rhombohedral CdZnSn2GeTe5 (R3m) / r2SCANh / net magnetic moment: 0.00 μB/formula unit
MnNiRh2 (I-4m2) / r²SCAN / magnetic moment: 0.00 μB per formula unit
trigonal Pt2CrTiO6 (P31m) / r2SCAN+U (remark: the magnetic order is undecided) / total spin moment per formula unit: 0.00 μB
orthorhombic MoAl3 (Immm) / r²SCAN / total spin moment: 0.00 μB per formula unit
monoclinic InHf2SbO8 (Pc) / r²SCAN / total magnetic moment: 0.00 μB/formula unit
LiCaI3 (R3c) / r2SCAN+rVV10 / net moment per formula unit: 0.00 μB
monoclinic Sr8Pd2N (C2/m) / r2SCAN+rVV10 / net moment per formula unit: 0.86 μB
cubic VMoMnGe (F-43m) / r²SCAN (remark: not the ground state; doubtful) / magnetic moment: 2.00 μB/formula unit
monoclinic La3Ga3Al (C2/m) / r²SCAN / total spin moment per formula unit: 0.9 μB
hexagonal Sc2Al3F15 (P-6m2) / r²SCAN / total spin moment: 0.00 μB per formula unit
cubic FeAl (Pm-3m) / GGA-PBEsol (remark: other calculations of this phase find no net moment) / total magnetic moment per formula unit: 0.70 μB
cubic K2SrNiN6O12 (Fm-3) / GGA-PBEsol / M_tot per f.u.: 2.00 μB
tetragonal Sc3HfN4 (I4/mmm) / r²SCAN / net moment per formula unit: 0.00 μB
GaNb3N6 (F222) / r²SCAN / total magnetic moment: 0.00 μB/formula unit
cubic Ti6IrGa (Pm-3) / r²SCAN / total magnetic moment: 3.66 μB per formula unit
hexagonal Zr6FeGe2 (P-62m) / r²SCAN / total magnetic moment per formula unit: 2.89 μB
hexagonal FeCN2 (P63/mmc) / r2SCAN+rVV10 (remark: not the ground state) / magnetic moment: 4.0 μB per formula unit
tetragonal MoFeRh14 (P4/mmm) / r²SCAN / magnetic moment: 0.00 μB/formula unit
monoclinic Zn7B36N36 (Cm) / r²SCAN / net moment: 0.00 μB/formula unit
perovskite FeTiO3 (Pnma) / MVS (remark: not the ground state) / total magnetic moment: 4.00 μB/formula unit
rhombohedral MnPtF6 (R-3) / GGA-PBEsol / total spin moment: 0.00 μB/formula unit
tetragonal Ba2CrMn3P4 (P42/mcm) / r2SCAN+rVV10 (remark: the magnetic order is undecided) / net moment: 0.00 μB/formula unit
trigonal FeNiO2 (P3m1) / GGA-PBE (remark: doubtful; another spin order may be lower) / total spin moment: 5.32 μB per formula unit
CsAcO2 (R-3m) / r2SCAN+rVV10 / total magnetic moment per formula unit: 0.00 μB
tetragonal LaPt2Ge2 / r²SCAN / net moment: 0.00 μB/formula unit
TaMoBeB (Amm2) / r²SCAN / magnetic moment per formula unit: 0.00 μB
HfZrCo2Ir2Zn2 (P-4m2) / r²SCAN / total magnetic moment: 0.00 μB/formula unit
chalcopyrite BeSnP2 / r2SCAN+rVV10 / net magnetic moment: 0.00 μB per formula unit
orthorhombic CdZnSbAs (P212121) / r²SCAN / total magnetic moment per formula unit: 0.00 μB
tetragonal La2FeAlO6 (P4/mmm) / WC (remark: another spin order may be lower) / total spin moment per formula unit: 2.33 μB
tetragonal FePt2 (I41/amd) / LDA / magnetic moment: 3.56 μB/formula unit
orthorhombic MnFe2Co4Ni5 (Pmmm) / GGA-PBE (remark: another spin order may be lower) / magnetic moment: 16.37 μB/formula unit